Computed values

With r2SCAN, we obtain for lutetium dodecaboride (LuB₁₂) in Fm3̄m a cell volume of 412.4 Å³ and a number of atoms in the cell of 52.

With PET-OMat-S (machine-learned potential), we obtain for Al₃Fe₂Ir in P4/mmm a unit cell volume (Z = 1) of 74.93 Å³.